1. MnS2 (No. 164): r²SCAN+rVV10 minimum optical phonon frequency ω_min at the Γ point (imaginary modes negative) 264.9 cm-1
2. Pb3CrO6 (No. 2): HSE06 computed band gap 2.7 eV
3. SrPbHf2S6 (No. 44): r2SCAN average ε_∞ 8.525, direction-averaged n(0) 2.920
4. C6H5N5 (No. 9): r²SCAN+rVV10 E_hull 271 meV/atom, atomization energy per atom 5.03 eV per atom, density 1.63 g cm⁻³
5. ScZr5Al6 (No. 71): r2SCAN density of states at the Fermi level 0.69 per eV per atom
6. CaAgAsO4 (No. 63), 300 K: r2SCAN frequency ω at which the normalized cumulative κ_L reaches 50% 63 cm-1, frequency ω at which the normalized cumulative κ_L reaches 90% 210 cm-1
7. Zr2FeCu (P4/mmm): r2SCAN partial DOS of Zr 4d states at E_F per eV and Zr atom 0.88, partial DOS of Fe 3d states at E_F per eV and Fe atom 0.68, partial DOS of Cu 3d states at E_F per eV and Cu atom 0.19
8. B16Fe77Si7 metallic glass: r2SCAN (remark: a learned potential made the glass) harmonic vibrational heat capacity per unit mass at 100 K 0.235 J/g·K, harmonic vibrational heat capacity per unit mass at 150 K 0.337 J/g·K, harmonic vibrational heat capacity per unit mass at 200 K 0.398 J/g·K, harmonic vibrational heat capacity per unit mass at 250 K 0.436 J/g·K, harmonic vibrational heat capacity per unit mass at 300 K 0.461 J/g·K, harmonic vibrational heat capacity per unit mass at 400 K 0.489 J/g·K
9. GdPd2Cd (No. 194): r2SCAN density of states at the Fermi level 0.43 per eV per atom
10. Ag3PuF8 (No. 12): r²SCAN+U absolute value of the spin moment μ_S at the Pu site (SOC included) 3.41 μ_B, net spin magnetic moment including spin–orbit interaction 2.93 μB per formula unit
11. V5Ga4 (I4/mmm): r2SCAN lightness (L*) 79, CIELAB a* (+ red, − green) -1, CIE b* 2, CIELAB chroma C* 2
12. Li8Ag5 (No. 217): r2SCAN density 4.58 g cm⁻³, formation energy ΔE_cp relative to the most competing phases -6 meV/atom, atomization energy per atom 2.23 eV per atom, electronic DOS g(E_F) 0.26 per eV per atom